the tetragonal La4Zn2O (001) surface in No. 139 was studied in RPBE, where its RPBE-calculated nitrogen adsorption energy ΔE_N* equals -0.80 eV.